Simulation summary

SbTe₄ [P4/mcc] was studied in PET-OMAD-S (machine-learned potential), where its unit cell volume equals 309.1 Å³, its number of atoms in the cell equals 10 and its volume per atom equals 30.91 Å³. SnIn₄Ag [Fddd] was studied in r2SCAN, where its unit cell volume (48 atoms) equals 1199 Å³. Within r2SCAN+rVV10, TlAg2SrTe4 [I4mm] is found to have a unit cell volume (Z = 2) of 467.4 Å³ and a volume per atom of 29.21 Å³. Within r2SCAN, AlGa₂Ta [I4̄m2] is found to have a unit cell volume (8 atoms) of 124.3 Å³.